Calculated properties

When rhombohedral Cd2Al2O5 in R3m, No. 160 is calculated with hybrid DFT (HSE06), the electron complexity factor (HSE06) is 1, the smallest principal electron effective mass (HSE06) is 0.28 m_0, the effective mass m* of electrons along the axis of largest mass from the HSE06 hybrid functional is 0.36 m_0, the min[E_CB2(k) − E_CB1(k)] for k near the CBM (HSE06) is 1.65 eV, the assured electron complexity factor (HSE06) is 1 and the assured HSE06 electron DOS effective mass is 0.32 m_0.

We ran hybrid DFT (HSE06) on orthorhombic Bi3InO6 in Cmc21, No. 36 and found that its electron complexity factor (HSE06) is 0.9, its smallest principal electron effective mass (HSE06) is 0.56 m_0, its effective mass m* of electrons along the axis of largest mass from the HSE06 hybrid functional is 0.87 m_0, its min[E_CB2(k) − E_CB1(k)] for k near the CBM (HSE06) is 0.42 eV, its assured electron complexity factor (HSE06) is 0.9 and its assured HSE06 electron DOS effective mass is 0.67 m_0.